Calculated properties

CuCd2GaSe4 (I-42m) was studied in r2SCAN+rVV10 and r2SCAN, where its average electronic contribution to the dielectric constant equals 8.16.
Ba6Zn7F26 (C2/m) was studied in r2SCAN, where its average electronic contribution to the dielectric constant equals 2.46.